Calculated properties

Calculations on PRuSc (space group P-62m) with r2SCAN+rVV10 yield a cell volume of 133.8 Å³ and a number of atoms in the cell of 9.
Calculations on Nb2Se5 (space group C2/c) with HSE12s yield a cell volume (Z = 4) of 698.3 Å³ and a volume per atom of 24.94 Å³.
With r²SCAN, we obtain for orthorhombic-I hafnium dioxide a cell volume (Z = 8) of 265.2 Å³ and a volume per atom of 11.05 Å³.
Calculations on Co2LaSn2 (space group C2/m) with r²SCAN yield a cell volume of 421.8 Å³ and a number of formula units Z of 4.